Computed values

formula; space group; theory; result
Al2CaO5Pb; Cm; HSE06+BSE; "optical reflectance for 589 nm light 15.62 %; RI at 589 nm 2.307"
AgNi; Pmma; r2SCAN; "optical reflectance for 589 nm light 57.82 %; RI at 589 nm 2.184; absorption index k at 589 nm 3.251; RI at 193 nm 1.037; absorption index k at 193 nm 1.344"